Simulation summary

Crystal	Symmetry	Method	Unit cell volume (Z = 2) [Å³]
C3BrN	P21/m	PET-MAD-S 1.6+D3(BJ) (machine-learned potential)	190.4